Simulation summary

When In2BaTe2Se2 in C2 is calculated with DFT-PBEsol, the modulus of rigidity (Hill average) is 15.01 GPa, the isotropic Young's modulus in the Voigt–Reuss–Hill (VRH) scheme is 37.68 GPa, the highest Γ-point phonon frequency of the simulation cell is 216.0 cm⁻¹, the energy of mixing ΔE_mix (reference states: BaIn2Te4 and BaIn2Se4, both in space group I422) is 12.03 meV/atom, the Hill-averaged Poisson ratio is 0.255 and the longitudinal sound velocity vl (polycrystalline) is 2.865 km s⁻¹.
We ran PET-OMat-S (machine-learned potential) on InCuAu in I4mm and found that its modulus of rigidity (Hill average) is 15.70 GPa, its isotropic Young's modulus in the Voigt–Reuss–Hill (VRH) scheme is 44.39 GPa, its single-crystal elastic constant C11 is 89.03 GPa, its single-crystal elastic constant C12 is 77.18 GPa, its single-crystal elastic constant C13 is 82.18 GPa and its single-crystal elastic constant C33 is 126.8 GPa.
We ran PET-OMat-S (machine-learned potential) on Ni2YMgSi2 in P-3m1 and found that its modulus of rigidity (Hill average) is 60.79 GPa, its isotropic Young's modulus in the Voigt–Reuss–Hill (VRH) scheme is 154.0 GPa, its single-crystal elastic constant C11 is 225.7 GPa, its single-crystal elastic constant C12 is 78.41 GPa, its single-crystal elastic constant C13 is 60.05 GPa and its single-crystal elastic constant C33 is 158.9 GPa.
We ran PET-OMat-S (machine-learned potential) on ordered In0.2Al0.8N in I-4 and found that its modulus of rigidity (Hill average) is 105.9 GPa, its isotropic Young's modulus in the Voigt–Reuss–Hill (VRH) scheme is 264.6 GPa, its single-crystal elastic constant C11 is 289.6 GPa, its single-crystal elastic constant C12 is 101.0 GPa, its single-crystal elastic constant C13 is 134.7 GPa and its single-crystal elastic constant C33 is 263.1 GPa.
When InZr3 in Pm-3n is calculated with PET-OMAD-S (machine-learned potential), the modulus of rigidity (Hill average) is 31.45 GPa, the isotropic Young's modulus in the Voigt–Reuss–Hill (VRH) scheme is 84.92 GPa, the single-crystal elastic constant C11 is 172.0 GPa, the single-crystal elastic constant C12 is 55.66 GPa, the single-crystal elastic constant C44 is 20.30 GPa and the Hill-averaged Poisson ratio is 0.350.
We ran PET-OMAD-S (machine-learned potential) on Cu5W in P-62m and found that its modulus of rigidity (Hill average) is 66.12 GPa, its isotropic Young's modulus in the Voigt–Reuss–Hill (VRH) scheme is 176.7 GPa, its single-crystal elastic constant C11 is 292.1 GPa, its single-crystal elastic constant C12 is 160.8 GPa, its single-crystal elastic constant C13 is 103.6 GPa and its single-crystal elastic constant C33 is 302.1 GPa.
When W3Pt2Ni in P4/mmm is calculated with PET-OMat-S (machine-learned potential), the modulus of rigidity (Hill average) is 121.2 GPa, the isotropic Young's modulus in the Voigt–Reuss–Hill (VRH) scheme is 316.1 GPa, the single-crystal elastic constant C11 is 507.3 GPa, the single-crystal elastic constant C12 is 113.7 GPa, the single-crystal elastic constant C13 is 197.7 GPa and the single-crystal elastic constant C33 is 393.8 GPa.
We ran MACE-MPA-0 (machine-learned potential) on TaYBa2O6 in P4/mmm and found that its modulus of rigidity (Hill average) is 70.15 GPa, its isotropic Young's modulus in the Voigt–Reuss–Hill (VRH) scheme is 177.6 GPa, its single-crystal elastic constant C11 is 253.2 GPa, its single-crystal elastic constant C12 is 75.98 GPa, its single-crystal elastic constant C13 is 62.56 GPa and its single-crystal elastic constant C33 is 232.6 GPa.
When Si13C in Imm2 is calculated with MACE-MPA-0 (machine-learned potential), the modulus of rigidity (Hill average) is 45.23 GPa, the isotropic Young's modulus in the Voigt–Reuss–Hill (VRH) scheme is 113.6 GPa, the Hill-averaged Poisson ratio is 0.256, the empirically predicted hardness HV is 6.829 GPa, the longitudinal sound velocity vl (polycrystalline) is 7.638 km s⁻¹ and the transverse acoustic velocity vT in polycrystalline form is 4.372 km s⁻¹.
We ran DFT (r2SCAN) on ordered In0.5Sc0.5BN2 in I-42m and found that its modulus of rigidity (Hill average) is 60.91 GPa, its isotropic Young's modulus in the Voigt–Reuss–Hill (VRH) scheme is 167.3 GPa, its single-crystal elastic constant C11 is 291.1 GPa, its single-crystal elastic constant C12 is 171.5 GPa and its single-crystal elastic constant C13 is 152.4 GPa.
We ran PET-OMAD-S+D3(BJ) (machine-learned potential) on ordered Al0.25Ga0.75SCl in Cm and found that its modulus of rigidity (Hill average) is 13.12 GPa, its isotropic Young's modulus in the Voigt–Reuss–Hill (VRH) scheme is 33.44 GPa and its Hill-averaged Poisson ratio is 0.275.
When Sc2V3O8 in C2/m is calculated with SevenNet-0 (machine-learned potential), the modulus of rigidity (Hill average) is 37.69 GPa, the isotropic Young's modulus in the Voigt–Reuss–Hill (VRH) scheme is 104.6 GPa, the Hill-averaged Poisson ratio is 0.387, the longitudinal sound velocity vl (polycrystalline) is 7.036 km s⁻¹, the transverse acoustic velocity vT in polycrystalline form is 3.017 km s⁻¹ and the θD from the mean sound velocity is 450.5 K.
When Fr2AgBiBr6 in Fm-3m is calculated with PET-MAD-S 1.6 (machine-learned potential), the modulus of rigidity (Hill average) is 9.47 GPa, the isotropic Young's modulus in the Voigt–Reuss–Hill (VRH) scheme is 25.38 GPa, the single-crystal elastic constant C11 is 45.71 GPa, the single-crystal elastic constant C12 is 17.02 GPa, the single-crystal elastic constant C44 is 7.12 GPa and the highest Γ-point phonon frequency of the simulation cell is 178.5 cm⁻¹.
When NiIrO4 in I41md is calculated with SevenNet-l3i5 (machine-learned potential), the modulus of rigidity (Hill average) is 39.05 GPa, the isotropic Young's modulus in the Voigt–Reuss–Hill (VRH) scheme is 106.2 GPa, the single-crystal elastic constant C11 is 277.2 GPa, the single-crystal elastic constant C12 is 15.62 GPa, the single-crystal elastic constant C13 is 75.79 GPa and the single-crystal elastic constant C33 is 253.0 GPa.
We ran SevenNet-0 (machine-learned potential) on ordered Mg0.2Cd0.6Zn0.2S0.6Se0.4 in P1 (P1-type order, 47% pairs of dissimilar atoms) and found that its modulus of rigidity (Hill average) is 15.79 GPa, its isotropic Young's modulus in the Voigt–Reuss–Hill (VRH) scheme is 42.89 GPa, its highest Γ-point phonon frequency of the simulation cell is 312.5 cm⁻¹, its relative energy vs. the Cm ordering with 37% heteroatomic pairs is -13.71 meV/atom, its Hill-averaged Poisson ratio is 0.358 and its longitudinal sound velocity vl (polycrystalline) is 4.024 km s⁻¹.
We ran DFT (r2SCAN) on AgSbO3 in C2/m and found that its modulus of rigidity (Hill average) is 24.43 GPa, its isotropic Young's modulus in the Voigt–Reuss–Hill (VRH) scheme is 67.84 GPa, its Hill-averaged Poisson ratio is 0.388, its longitudinal sound velocity vl (polycrystalline) is 4.527 km s⁻¹ and its transverse acoustic velocity vT in polycrystalline form is 1.935 km s⁻¹.